Simulation summary

## NaTaN2 in R-3m, -2.4% biaxial (11-20) strain at constant perpendicular cell length
rev-vdW-DF2 results
hole mass (harmonic mean over directions): 0.376 m_e